Task: estimate the r2SCAN+D3(BJ) result for monoclinic HfTiZrSe4Te2 [Cm, no. 8].
Answer: unit cell volume (18 atoms) 472.1 Å³